Simulation summary

formula  space group  theory  result
cubic K2HfTeO6  Fm-3m  r2SCAN-L  conventional cell volume (Z = 4) 514.2 Å³
tetragonal GeSiO4  I4_1md  SevenNet-l3i5 (machine-learned potential)  conventional cell volume 211.6 Å³; number of formula units Z 4
tetragonal BaAuGe3  I4mm  MACE-MPA-0 (machine-learned potential)  conventional cell volume (10 atoms) 237.2 Å³
Ti3Nb2Ru5  P4/mmm  r2SCAN meta-GGA  conventional cell volume 149.2 Å³; number of atoms in the cell 10